First-principles data

LiGe3SbTe5 (Cm) by r2SCAN => cell volume per atom 28.2 A^3/atom
K$_{6}$Na$_{3}$AlSb$_{4}$ (P6$_{3}$/mmc, No. 194) by r²SCAN+rVV10 => K/μ 1.64, longitudinal elastic wave velocity (v$_{l}$) 3.52 km s⁻¹, v$_{t}$ 2.04 km s⁻¹, average speed of sound 2.27 km s⁻¹, θ$_{Debye}$ 210 K, glass limit of κ$_{lat}$ 0.41 W m-1 K-1
Ca$_{2}$Ni$_{4}$GaGe$_{3}$ (P-4m2, No. 115) by r2SCAN => avg. Bader vol. (Ca) 13.0 Å³, avg. Bader vol. (Ni) 15.5 Å³, avg. Bader vol. (Ga) 16.1 Å³, avg. Bader vol. (Ge) 19.1 Å³
hafnon (HfSiO$_{4}$), B$_\text{Si}$-N$_\text{O}$ pair by HSE06 => pair binding energy (positive if bound) for (B$_\text{Si}$-N$_\text{O}$)$^{•••}$ from B$_\text{Si}$′ + N$_\text{O}^{••••}$ 4.54 eV, pair binding energy (positive if bound) for (B$_\text{Si}$-N$_\text{O}$)′ from B$_\text{Si}$′ + N$_\text{O}^{×}$ 0.34 eV, pair binding energy (positive if bound) for (B$_\text{Si}$-N$_\text{O}$)′′ from B$_\text{Si}$′ + N$_\text{O}$′ -0.60 eV
Er$_{7}$C$_{2}$NI$_{12}$ (P-1, No. 2) by r²SCAN+rVV10 => zz component of the N electric-field-gradient tensor in its principal axis system 1.09 ×10²¹ V/m², EFG asymmetry (N) 0.24, magnitude of the N quadrupole coupling constant 0.539 MHz, frequency of the uppermost N NQR line 0.437 MHz
Ca$_{4}$LaMg$_{5}$ (P4/mmm, No. 123) by r2SCAN => avg. Bader vol. (Ca) 18.4 Å³, avg. Bader vol. (La) 33.6 Å³, avg. Bader vol. (Mg) 41.6 Å³
Mo (110) deposited on wolframite-type MgWO$_{4}$ (−111) by r²SCAN+rVV10 with HSE06 band edges => Schottky barrier Φ$_{n}$ 0.99 eV
TiAl$_{2}$Si (I4/mmm, No. 139) by r2SCAN => average interband dielectric loss factor ε″ over the 800–2500 nm band 30
Y$_{2}$Pt$_{4}$ZnAl$_{3}$ (P-4m2, No. 115) by r2SCAN (remark: metallic, and in good metals electrons carry most of the heat) => K/μ 3.88, longitudinal elastic wave velocity (v$_{l}$) 4.31 km s⁻¹, v$_{t}$ 1.89 km s⁻¹, average speed of sound 2.13 km s⁻¹, θ$_{Debye}$ 242 K, glass limit of κ$_{lat}$ 0.65 W m-1 K-1
NiV$_{11}$O$_{18}$ (P1, No. 1) by HSE06 => calculated band gap 0.42 eV
BaHSeBr (P6$_{3}$mc, No. 186) by PBEsol => reciprocal of the direction-averaged inverse hole effective mass 1.478 m₀, elastic modulus C$_{11}$ 24.21 GPa, elastic modulus C$_{12}$ 27.94 GPa, elastic modulus C$_{13}$ 10.21 GPa, elastic modulus C$_{33}$ 13.39 GPa
ordered Sr$_{0.5}$Ca$_{0.5}$La (R3m, No. 160) by r2SCAN => unscreened plasma frequency 1.56 eV, r.m.s. Fermi speed 2.33 ×10⁵ m/s, interconnect figure of merit ρλ 50.0 ×10⁻¹⁶ Ω m², minimum plasma frequency 1.55 eV, largest intraband plasma frequency 1.56 eV, resistivity–mean free path product along the best axis 49.9 ×10⁻¹⁶ Ω m²
monoclinic ZrO$_{2}$, Ru$_\text{Zr}$ by HSE06 (remark: further charges may be stable) => peak emission energy E$_{em}$ for electron capture at charge 0 (if radiative) 1.61 eV
La2HfO2 (I4/mmm) by HISS+SOC => calculated band gap 0.00 eV
MgCoSnF6 (P312) by r²SCAN+U shifted to the HSE06 gap => E$_{onset}$ (direct absorption, α = 1/μm) 5.51 eV, calculated absorption onset energy minus bandgap 0.73 eV, E$_{onset}$ (direct absorption, α = 10/μm) 5.58 eV, coefficient of direct absorption for 589 nm light 0.00 per μm, η$_{max}$ of an ideal 0.5 μm thick solar cell (direct transitions only) 0.0 %
β-SnSe (Cmcm), Sn on Se's site by r²SCAN+rVV10 with HSE06 band edges (remark: further charges may be stable; By its imaginary polar vibration the perfect crystal would distort at 0 K, and these numbers are for the undistorted form) => number of singly occupied orbitals in the 0 charge state 0.00, number of singly occupied orbitals in the -1 charge state 1, number of singly occupied orbitals in the -2 charge state 0.00
NiMnF6 (R-3), (0001) surface, ending in half a plane of Ni over 3 F, from the bulk band edges by r²SCAN+U => surface ionization energy 10.45 eV
MnPd$_{5}$Hg$_{2}$ (001) surface (C2/m, No. 12) by r2SCAN (remark: on (001), next to Pd) => dissociative adsorption barrier of gas-phase H$_{2}$S (r2SCAN) 0.01 eV, DFT-r2SCAN reaction barrier for H$_{2}$S dissociation from the adsorbed molecular precursor 0.40 eV, transition-state (TS) energy for H$_{2}$S splitting at the r2SCAN level 0.01 eV, E$_{FS}$(H$_{2}$S dissociation, adjacent fragments, r²SCAN) -0.49 eV
Rb$_{2}$WO$_{2}$F$_{4}$ (C2/m, No. 12) by r2SCAN => m$_{e}$* along b 5.4 m₀
PrPdSn (10-10) surface (P-62m, No. 189), outermost layer Pr, subsurface Pd by r2SCAN => out-of-plane displacement of outer praseodymium atoms (positive away from the slab centre) -0.18 Å
C$_{10}$H$_{10}$N$_{2}$O$_{8}$S$_{2}$Zn (P-1, No. 2) by r²SCAN+rVV10 => C24 -5.7 GPa, C25 -1.2 GPa, C26 -20.5 GPa, C34 -2.1 GPa, C35 -0.2 GPa, C36 -2.9 GPa
Ba$_{2}$NdAlO$_{5}$ (P2$_{1}$, No. 4) by HSE06 (remark: 4f levels left out) => calculated minimum direct energy gap 5.39 eV
YInWO$_{6}$ (P4$_{2}$nm, No. 102) by r2SCAN => K/μ 2.48, longitudinal elastic wave velocity (v$_{l}$) 6.39 km s⁻¹, v$_{t}$ 3.27 km s⁻¹, average speed of sound 3.67 km s⁻¹, θ$_{Debye}$ 465 K, glass limit of κ$_{lat}$ 1.3 W m-1 K-1
TlPuSe$_{2}$ (P6$_{3}$/mmc, No. 194) by HSE06 => calculated band gap 1.72 eV
CaMgSnAs$_{2}$ (Cmc2$_{1}$, No. 36) by HSE06 => calculated band gap 1.27 eV
melt-quenched amorphous Te$_{57}$Ge$_{30}$Se$_{13}$ by r²SCAN+rVV10 (remark: a learned potential made the glass; its conductivities tend to be high) => amorphous limit of thermal conductivity (Cahill–Pohl) at 300 K 0.25 W m-1 K-1, high-temperature k$_{min}$ from the Cahill model 0.25 W m-1 K-1, speed of sound (longitudinal) 2.26 km s⁻¹, transverse elastic wave velocity 1.24 km s⁻¹
Li4Lu2HfPt9Be38 (Imm2), temperature: 300 by Boltzmann equation in r²SCAN => directionally averaged lattice contribution to the thermal conductivity at 300 K (DFT, r2SCAN) 5.82 W m-1 K-1, mean fractional phonon linewidth ⟨Γ/ω⟩ at T = 300 K from r²SCAN 1.0 %
A15 V3Pt (Pm-3n) by r2SCAN => shear modulus of elasticity 113 GPa, Young's modulus 288 GPa
CaZn$_{2}$Al$_{3}$ (P6/mmm, No. 191) by r2SCAN => position of the reflectivity dip 510 nm, reflectivity at the bottom of the spectral dip 64 %
CaIrPd (Imma, No. 74) by r2SCAN => formation enthalpy -0.58 eV atom⁻¹
LaIClF (R3m) by r²SCAN shifted to the HSE06 gap with spin–orbit coupling => E$_{onset}$ (direct absorption, α = 1/μm) 3.83 eV, calculated absorption onset energy minus bandgap 0.05 eV, E$_{onset}$ (direct absorption, α = 10/μm) 4.43 eV, coefficient of direct absorption for 589 nm light 0.00 per μm, η$_{max}$ of an ideal 0.5 μm thick solar cell (direct transitions only) 0.2 %
In$_{3}$As$_{4}$F$_{9}$ (R-3m, No. 166), start: HSE06 by derived from G₀W₀@HSE06 => one-shot GW bandgap correction ΔE$_{g}$ on top of HSE06 1.60 eV